Computed values

| formula | space group | functional | spin moment at the Fe site [Bohr magnetons] | experiment |
|---|---|---|---|---|
| jamesonite (Pb₄FeSb₆S₁₄) | - | rVV10 | 0.00 | - |
| rutile FeF2 | P42/mnm | PBE+U | 3.43 | ordered moment = 4 μB (for Fe, 23 K) |